Computed values

Formula  Symmetry  Case  Functional  Remark  Result  experiment
monoclinic ordered Mg0.5Cd0.5Br2  C2/m, no. 12  -  r²SCAN+rVV10 shifted to the HSE06 gap  -  refractive index at 589 nm (nearly perpendicular to the bc plane) 1.94; refractive index at 589 nm (along b) 1.97; refractive index at 589 nm (at 5° from c) 1.98  -
C6H4CaN2O5  P21/c  -  r²SCAN with spin–orbit coupling  -  valence spin splitting 0.00 meV; valence spin splitting coefficient α 0.00 eV Å; conduction spin splitting 0.00 meV; conduction spin splitting coefficient α 0.00 eV Å  -
orthorhombic TlFe2S2  Cmcm, no. 63  (041) face, S-terminated, with 2 Fe beneath and, on the other side, Tl-terminated, with S beneath  DFT-r2SCAN  -  mean surface energy 0.52 J/m²; mean tensile surface stress averaged over directions 0.3 N/m  -
tetragonal CaCrSb  P4/nmm, no. 129  -  DFT-HSE06  -  calculated band gap 0.57 eV  -
orthorhombic Pd2CdIn5  Amm2, no. 38  at 1 GPa  DFT-r2SCAN  -  longest distance from Cd to its first shell of neighbours 2.875 Å; change in volume -1.604 %  -
amorphous Si92H8 at 2.391 g/cm³  -  -  r²SCAN+rVV10  a learned potential made the glass  Cahill-Pohl minimum thermal conductivity at 300 K 1.1 W/(m K); Cahill-Pohl minimum thermal conductivity at high temperature 1.3 W/(m K); longitudinal speed of sound 7.76 km/s; transverse speed of sound 4.36 km/s  -
tri-alpha-PbO2-type ZnTa2O6  -  -  r²SCANh  -  static permittivity 20.0  static permittivity 38 (ceramic, microwave frequency)
ScTaRu2  P4/mmm  (001) surface, ending in half a plane of Sc over Ru  DFT-r2SCAN  -  outer atoms move out from slab middle (Sc) -0.17 Å  -